Sn4Pb (space group I4/m, No. 87)
functional: SOGGA
volume of the conventional unit cell (10 atoms): 267.1 Å³